Task: estimate the HSE06 result for inverse Heusler SnRuMn$_2$ in F$\bar{4}$3m, #216.
Answer: volume of the conventional unit cell 256.4 Å³ and number of atoms in the cell 16

Task: estimate the PET-OMat-S (machine-learned potential) result for monoclinic Al$_2$CoSr in P2$_1$/m, #11.
Answer: volume of the conventional unit cell 168.7 Å³, number of formula units Z 2 and volume per atom 21.09 Å³

Task: estimate the r2SCAN result for zavaritskite (BiOF) in P4/nmm, #129.
Answer: volume of the conventional unit cell (Z = 2) 87.12 Å³

Q: What does MS-PBEl give for AgInSeTe in I212121?
A: The volume of the conventional unit cell (16 atoms) is 500.2 Å³ and the volume per atom is 31.26 Å³.

Q: What does PBE give for HfZrN2 in P4/mmm?
A: The volume of the conventional unit cell is 47.58 Å³ and the number of formula units Z is 1.

Q: What does PBEsol give for orthorhombic NiNb$_2$ in Fmmm, #69?
A: The volume of the conventional unit cell (12 atoms) is 180.8 Å³ and the volume per atom is 15.06 Å³.

Task: estimate the r2SCAN result for cubic AlGa$_{16}$Os$_6$Sc$_6$ in Fm$\bar{3}$m, #225.
Answer: volume of the conventional unit cell 1937 Å³ and number of atoms in the cell 116

Task: estimate the PBE result for orthorhombic TiNbSi$_2$ in Cmmm, #65.
Answer: volume of the conventional unit cell (Z = 2) 122.6 Å³ and volume per atom 15.33 Å³

Task: estimate the PBEsol result for rhombohedral Al$_2$Ga$_3$As$_5$ in R3m, #160.
Answer: volume of the conventional unit cell (hexagonal axes) 684.1 Å³, number of formula units Z 3 and volume per atom 22.80 Å³

Q: What does r2SCAN give for tetragonal Ni$_2$SrNaN$_2$ in P$\bar{4}$m2, #115?
A: The volume of the conventional unit cell (Z = 1) is 91.68 Å³.

Q: What does r2SCAN give for triclinic Al$_4$CaSr$_3$O$_{10}$ in P1, #1?
A: The volume of the conventional unit cell is 221.4 Å³, the number of formula units Z is 1 and the volume per atom is 12.30 Å³.

Q: What does HSE06 give for cubic PbCa$_3$F$_8$ in Pm$\bar{3}$m, #221?
A: The volume of the conventional unit cell is 175.4 Å³ and the number of formula units Z is 1.

Task: estimate the PBEsol result for monoclinic Ga$_2$HfF$_8$ in C2/m, #12.
Answer: volume of the conventional unit cell 314.6 Å³ and number of atoms in the cell 22

Q: What does r2SCAN+U give for monoclinic Fe$_7$ZnSi$_4$O$_{16}$ in Pc, #7?
A: The volume of the conventional unit cell is 614.9 Å³ and the number of formula units Z is 2.

Task: estimate the PET-OMAD-S (machine-learned potential) result for RbLiI2 in P4/mmm.
Answer: volume of the conventional unit cell 159.2 Å³ and number of formula units Z 1

Task: estimate the HSE06 result for HfTiMoPd in P4mm.
Answer: volume of the conventional unit cell (Z = 1) 67.57 Å³

Q: What does r2SCAN+rVV10 give for orthorhombic ScSbSe$_3$ in Pnma, #62?
A: The volume of the conventional unit cell (20 atoms) is 524.6 Å³.

Q: What does PET-OMat-S (machine-learned potential) give for monoclinic Al$_2$S$_3$ in Cc, #9?
A: The volume of the conventional unit cell is 445.5 Å³ and the number of atoms in the cell is 20.

Q: What does r2SCAN+rVV10 give for orthorhombic AuGeTe in Pmn2$_1$, #31?
A: The volume of the conventional unit cell is 153.5 Å³ and the number of formula units Z is 2.

Task: estimate the PET-OMat-S (machine-learned potential) result for tetragonal NbSrO$_3$ in P4/mbm, #127.
Answer: volume of the conventional unit cell (Z = 2) 135.9 Å³

Task: estimate the PET-OMAD-S (machine-learned potential) result for rhombohedral GeHfCSn in R3m, #160.
Answer: volume of the conventional unit cell (hexagonal axes) 469.3 Å³ and number of atoms in the cell 24

Task: estimate the r2SCAN result for tetragonal B$_2$SbAs in P$\bar{4}$m2, #115.
Answer: volume of the conventional unit cell (4 atoms) 63.53 Å³ and volume per atom 15.88 Å³

Task: estimate the r2SCAN result for Ti5VAl2C4 in P3m1.
Answer: volume of the conventional unit cell 148.0 Å³ and number of formula units Z 1

Q: What does PBEsol give for tetragonal Ca$_4$Rb$_2$KCsAs$_4$ in I4mm, #107?
A: The volume of the conventional unit cell is 820.4 Å³ and the number of formula units Z is 2.

Q: What does r2SCAN+rVV10 give for rhombohedral CaSrAsCl in R$\bar{3}$m, #166?
A: The volume of the conventional unit cell (hexagonal axes) is 680.4 Å³ and the number of atoms in the cell is 24.

Task: estimate the r2SCAN+rVV10 result for rhombohedral TiPO$_3$F$_3$ in R3, #146.
Answer: volume of the conventional unit cell (hexagonal axes, Z = 9) 1146 Å³ and volume per atom 15.91 Å³

Q: What does HSE06 give for monoclinic WTi$_4$O$_{11}$ in C2, #5?
A: The volume of the conventional unit cell (Z = 2) is 402.9 Å³ and the volume per atom is 12.59 Å³.

Q: What does r2SCAN give for hexagonal Sn$_3$Fe$_{12}$KSb$_3$ in P$\bar{6}$2m, #189?
A: The volume of the conventional unit cell is 344.5 Å³ and the number of atoms in the cell is 19.

Task: estimate the PBEsol result for monoclinic TaLuSe$_4$ in P2/c, #13.
Answer: volume of the conventional unit cell (12 atoms) 283.1 Å³ and volume per atom 23.59 Å³

Q: What does MACE-MPA-0 (machine-learned potential) give for tetragonal YBaAs in I4/mmm, #139?
A: The volume of the conventional unit cell is 385.9 Å³ and the number of formula units Z is 4.

Task: estimate the LAK result for GaAl3As3Sb in Amm2.
Answer: volume of the conventional unit cell (16 atoms) 406.5 Å³

Task: estimate the AM05+U result for tetragonal CdLiBN$_2$ in I$\bar{4}$m2, #119.
Answer: volume of the conventional unit cell (Z = 2) 147.7 Å³